Computed values

Zr3Ru3Ge2B (P-62m) | DFT (r2SCAN) | 11 component of the elastic stiffness tensor in Voigt notation: 345 GPa | 12 component of the elastic stiffness tensor in Voigt notation: 124 GPa | 13 component of the elastic stiffness tensor in Voigt notation: 141 GPa | 33 component of the elastic stiffness tensor in Voigt notation: 275 GPa | 44 component of the elastic stiffness tensor in Voigt notation: 137 GPa
Al3RhSc3Si2 (P-62m) | DFT (r2SCAN) | bulk modulus K: 118 GPa
HfMnRu2 (Fm-3m) | DFT (r2SCAN) | Hf 5d PDOS at E_F (states/eV/Hf atom): 0.33 | Mn 3d PDOS at E_F (states/eV/Mn atom): 0.39 | Ru 4d PDOS at E_F (states/eV/Ru atom): 0.69
Fe3Se4V (P-4) | r2SCAN shifted to the HSE06 gap | theoretical blueshift of the absorption onset from the bandgap: 0.06 eV | absorption threshold for vertical transitions at α = 10 μm⁻¹: 2.00 eV | direct absorption coefficient at 589 nm: 14 per μm | photovoltaic efficiency limit of a 0.5 μm film from direct optical transitions: 27.8 %
Ti2TaNbRu2Al10 (I4/mmm) | PBEsol+SOC | atomic volume: 15.1 Å³/atom
S3SeSnZn2 (Cm) | DFT (r2SCAN) | hole effective mass (harmonic mean over directions): 0.448 m₀ | maximum phonon frequency at Γ (simulation cell): 343.2 cm⁻¹ | Zn2SnSe4–Zn2SnS4 mixing energy (I-42m endmembers as reference): 3.022 meV/atom
BaI6Sn2 (R-3m) | optB88-vdW | frequency of the lowest Γ-point optical mode (negative values denote imaginary frequencies): 15.84 cm⁻¹
AuGaLa6 (I4/mmm) | DFT (r2SCAN) | bulk resistivity times mean free path along the axis where the product is largest: 25.3 ×10⁻¹⁶ Ω m²
CsHg (Pm-3m) | HISS+SOC | electronic density of states near the Fermi level (within about 0.2 eV): 1.040 states/eV per atom | mean carrier speed at the Fermi energy: 4.581 10⁵ m/s
C6H6N4O2 (P-1), -2% biaxial strain in the (100) plane | HSE06+D3(BJ) (remark: doubtful) | effective mass of electrons: 3.02 m₀
Si2Se (Cmcm) | r2SCAN+rVV10 | DOS at the Fermi level: 0.013 per eV per atom
F2La3NbO4Se2 (Pnma) | DFT (r2SCAN) | energy above the convex hull: 0.0 meV/atom | cohesive energy: 6.43 eV/atom | density ρ: 6.18 g/cm3
Bi3La8SeTe4 (R-3m) | r2SCAN+rVV10 | unscreened plasma frequency: 2.98 eV | v_F,rms: 4.80 ×10⁵ m/s | resistivity–mean free path product (ρλ): 28.3 ×10⁻¹⁶ Ω m² | ω_p,min: 2.93 eV | maximum plasma frequency: 3.10 eV | ρλ along the most favorable axis: 26.4 ×10⁻¹⁶ Ω m²
BrOTi (Pmmn) | HSEsol | theoretical E_g^dir: 2.09 eV [observed: band gap = 1.65 eV (bulk)]
CuF9Mn2 (C2/m) | r2SCAN+U | ΔE_f: -2.39 eV/atom
Cs2CaH4 (I4/mmm) | AK13 | effective mass of electrons: 1.30 m₀
α-BeO, fluorine–fluorine complex (FO–FO) | PBE0 | trap level E_t − E_v (+2/0): 7.12 eV | trap level E_t − E_v (0/−2): 8.61 eV
interface of Sr0.5Pb0.5Zr0.75Ti0.25O3 with LaScO3, strained to LaScO3 (001) | a dielectric-dependent hybrid + spin-orbit coupling | valence-band offset (Sr0.5Pb0.5Zr0.75Ti0.25O3 minus LaScO3): 0.759 eV | theoretical bandgap of Sr0.5Pb0.5Zr0.75Ti0.25O3: 3.396 eV | theoretical bandgap of LaScO3: 6.168 eV
B2CTe (I-42d) | DFT (PBEsol) (remark: doubtful: the gap is so narrow that the bands may be crossed or inverted) | theoretical VBM–CBM gap: 0.07 eV
AlCu6Ge2Ni7(001) surface (Pmmm) | DFT (r2SCAN) | r2SCAN-calculated energy of nondissociative adsorption of H2O: -0.50 eV
Al2Co2Y5 (Pbam) | DFT (r2SCAN) | shortest Co–Co distance: 2.30 Å | Co–Al nearest-neighbor distance: 2.67 Å | Y–Co nearest-neighbor distance: 2.79 Å
matlockite-type BiBrO, temperature: 300, mass of: Br, mass: 126.9 | Boltzmann equation in r2SCAN+rVV10, with Br's mass set to 126.9 | r2SCAN Boltzmann-transport lattice thermal conductivity κ_lat at 300 K, averaged over x, y and z, with the mass of one element artificially changed: 3.93 W m-1 K-1 | largest principal value of the r2SCAN BTE lattice thermal conductivity tensor at 300 K with the mass of one element artificially altered: 5.46 W m-1 K-1 | minimum over directions of the lattice thermal conductivity κ_l at 300 K from r2SCAN Boltzmann transport with mass substitution on one element: 0.86 W m-1 K-1 | ratio of κ_ph along the most conductive direction to that along the least conductive at 300 K with one element assigned a different mass (Boltzmann transport, r²SCAN meta-GGA): 6.35 | isotopically pure average lattice thermal conductivity at 300 K (r2SCAN, BTE, one element's mass changed): 3.94 W m-1 K-1 | mean phonon Γ/ω at 300 K (r2SCAN BTE, atomic mass of one species altered): 3.31 %
Rh9Ti2V (P-3m1) | optB88-vdW | electronic density of states near the Fermi level (within about 0.4 eV): 0.818 states/eV per atom
K3WF7 (Cm) | r2SCAN+U | volume magnetization μ_0M: 0.13 T